Calculated properties

* In₅RhLa in P4/mmm: PBE unit cell volume 173.3 Å³, number of formula units Z 1